Simulation summary

r2SCAN meta-GGA predicts that RbCl2 (space group I4/mmm) has a unit-cell volume of 423.4 Å³ and a number of atoms in the cell of 12. r²SCAN+D3(BJ) gives 1T-HfSe2 (space group P-3m1) a unit cell volume (Z = 1) of 75.25 Å³.